Calculated properties

LaTa2Ni9 [R-3m] by r2SCAN meta-GGA → optical dielectric constant (real part, 633 nm) -12, imaginary dielectric function ε2(633 nm) 30
YCu2Zn [Pnma] by r2SCAN meta-GGA → optical dielectric constant (real part, 633 nm) -5.7, imaginary dielectric function ε2(633 nm) 19
Co8N [Fm-3m] by r2SCAN meta-GGA → imaginary dielectric function ε2(633 nm) 25
Sc3ZnC2 [P63/mmc] by r2SCAN meta-GGA → optical dielectric constant (real part, 633 nm) -0.59, imaginary dielectric function ε2(633 nm) 17